{"compound": "AlSbSe2Te", "space_group": "P3m1, #156", "method": "LDA", "cell volume V [Å³]": 125.2, "number of atoms in the cell": 5, "volume per atom [Å³]": 25.04}
{"compound": "Pr2Cu5Al5", "space_group": "Pmmm", "method": "r2SCAN", "cell volume V [Å³]": 203.3, "number of formula units Z": 1}
{"compound": "Hg3S2O7", "space_group": "P1, #1", "method": "r2SCAN+D4", "cell volume V [Å³]": 217.2, "number of formula units Z": 1}
{"compound": "MnPt2PdCo2", "space_group": "P4mm", "method": "r2SCAN+rVV10", "remark": "doubtful", "cell volume V (6 atoms) [Å³]": 81.56}
{"compound": "LiZn(CO3)(OH)", "space_group": "Pmn21", "method": "r2SCAN", "cell volume V (Z = 2) [Å³]": 166.7}
{"compound": "CdF2", "space_group": "P6222", "method": "PBEsol", "cell volume V (Z = 3) [Å³]": 285.0}
{"compound": "TaGe", "space_group": "P3m1, #156", "method": "PBEsol", "cell volume V (8 atoms) [Å³]": 137.8}
{"compound": "Ag2S", "space_group": "Cmcm", "method": "SevenNet-0 (machine-learned potential)", "cell volume V (Z = 4) [Å³]": 265.6}
{"compound": "CsPbSb", "space_group": "P63mc, #186", "method": "r2SCAN+rVV10", "cell volume V (6 atoms) [Å³]": 254.7}
{"compound": "Ba2RhAg", "space_group": "R3m, #160", "method": "r2SCAN+rVV10", "cell volume V (hexagonal axes) [Å³]": 456.6, "number of atoms in the cell": 12, "volume per atom [Å³]": 38.05}
{"compound": "FeNiAl2", "space_group": "P4/mmm, #123", "method": "MACE-MPA-0 (machine-learned potential)", "cell volume V (Z = 1) [Å³]": 47.22, "volume per atom [Å³]": 11.80}
{"compound": "In3AlAs2Sb2", "space_group": "Fmm2, #42", "method": "LDA", "cell volume V [Å³]": 920.2, "number of formula units Z": 4}
{"compound": "MgZnO2", "space_group": "R-3m, #166", "method": "AM05", "cell volume V (hexagonal axes) [Å³]": 115.0, "number of formula units Z": 3}
{"compound": "Mn3AuN", "space_group": "Pm-3m, #221", "method": "MACE-MPA-0 (machine-learned potential)", "remark": "not the ground state", "cell volume V [Å³]": 62.72, "number of formula units Z": 1}
{"compound": "Tl2LiMnH6", "space_group": "P-3m1, #164", "method": "HSE06", "cell volume V [Å³]": 132.4, "number of formula units Z": 1}
{"compound": "PbHg3SSe3", "space_group": "P3m1, #156", "method": "HSE06", "cell volume V [Å³]": 247.1, "number of formula units Z": 1, "volume per atom [Å³]": 30.89}
{"compound": "Ti4CrC3", "space_group": "Pbcm, #57", "method": "r2SCAN", "cell volume V [Å³]": 389.4, "number of formula units Z": 4}
{"compound": "In3GaP4", "space_group": "Pmmm, #47", "method": "PBEsol", "cell volume V [Å³]": 159.5, "number of formula units Z": 1, "volume per atom [Å³]": 19.94}
{"compound": "BaPdGe3", "space_group": "Fmm2, #42", "method": "LDA", "cell volume V [Å³]": 412.6, "number of formula units Z": 4}
{"compound": "titanium", "space_group": "P6/mmm, #191", "method": "PBEsol", "cell volume V [Å³]": 49.17, "number of atoms in the cell": 3}
{"compound": "In3Te2", "space_group": "R-3m, #166", "method": "r2SCAN+rVV10", "cell volume V (hexagonal axes) [Å³]": 3625, "number of atoms in the cell": 120, "volume per atom [Å³]": 30.21}
{"compound": "Ni2MnNbO6", "space_group": "P1, #1", "method": "r2SCAN", "cell volume V [Å³]": 103.7, "number of atoms in the cell": 10, "volume per atom [Å³]": 10.37}
{"compound": "vanadium diantimonide", "space_group": "I4/mcm, #140", "method": "HSE06", "cell volume V (12 atoms) [Å³]": 234.5, "volume per atom [Å³]": 19.54}
{"compound": "Ti2TaPd3SiGe2", "space_group": "Pm", "method": "SevenNet-0 (machine-learned potential)", "cell volume V [Å³]": 141.7, "number of formula units Z": 1}
{"compound": "barium monoxide", "space_group": "P63mc, #186", "method": "rigid-ion Morse (force field)", "remark": "doubtful: it relaxed to a cell whose proportions differ from the given one's by over 8%", "cell volume V (Z = 4) [Å³]": 196.2}
{"compound": "AlSnSbO6", "space_group": "P312, #149", "method": "HSE06", "cell volume V (Z = 1) [Å³]": 93.96, "volume per atom [Å³]": 10.44}
{"compound": "Ac3MgIr", "space_group": "Imm2, #44", "method": "r2SCAN+rVV10", "cell volume V [Å³]": 1670, "number of formula units Z": 10}
{"compound": "K2TaNbSe6", "space_group": "Pmm2", "method": "MACE-MPA-0 (machine-learned potential)", "cell volume V [Å³]": 291.5, "number of atoms in the cell": 10}
{"compound": "beta-tridymite silicon dioxide", "method": "PBEsol", "cell volume V [Å³]": 204.1, "number of atoms in the cell": 12}
{"compound": "Sc2Ir3Al9", "space_group": "C2/c, #15", "method": "r2SCAN", "cell volume V (Z = 4) [Å³]": 889.3}
{"compound": "W2TaMo", "space_group": "Ama2", "method": "EAM (force field)", "cell volume V [Å³]": 267.0, "number of formula units Z": 4}
{"compound": "Ga2GeO5", "space_group": "P-6, #174", "method": "r2SCAN", "cell volume V [Å³]": 635.5, "number of formula units Z": 6, "volume per atom [Å³]": 13.24}